Calculated properties

rhombohedral Y2ZnTe (space group R-3m) by optB86b-vdW -> volume of the unit cell (hexagonal axes) 321.7 Å³, number of atoms in the cell 12
monoclinic CuBeF4 (space group C2/c) by r2SCAN+U -> volume of the unit cell (Z = 4) 266.4 Å³
trigonal magnesium germanium nitride (space group P3m1) by DFT-PBEsol -> volume of the unit cell 47.88 Å³, number of formula units Z 1
trigonal Al6P3AsSb2 (space group P3m1) by r2SCAN+D4 -> volume of the unit cell 281.4 Å³, number of atoms in the cell 12, volume per atom 23.45 Å³
GaBiSe2 (space group R-3m) by MACE-MPA-0 (machine-learned potential) -> volume of the unit cell (hexagonal axes, Z = 3) 330.2 Å³, volume per atom 27.52 Å³
orthorhombic Cs2AgI3 (space group Pnma) by r2SCAN+rVV10 -> volume of the unit cell (24 atoms) 1084 Å³
trigonal tantalum heminitride (space group P-31m) by r2SCAN+SOC -> volume of the unit cell (9 atoms) 119.4 Å³
monoclinic Sr2Mg2ZnGa3Si4 (space group Cm) by DFT-PBEsol -> volume of the unit cell (24 atoms) 476.0 Å³, volume per atom 19.83 Å³
Zn4In2AsPN8 (space group Pm) by DFT-PBEsol -> volume of the unit cell (Z = 1) 190.2 Å³, volume per atom 11.89 Å³
Pb4S2SeTe (space group I-42m) by DFT-PBEsol -> volume of the unit cell 615.8 Å³, number of formula units Z 2
tetragonal Ba3GeO5 (space group I4/mcm) by r2SCAN0 -> volume of the unit cell (36 atoms) 614.9 Å³
tetragonal magnesium germanium diphosphide (space group P4_12_12) by DFT (r2SCAN) -> volume of the unit cell (16 atoms) 368.6 Å³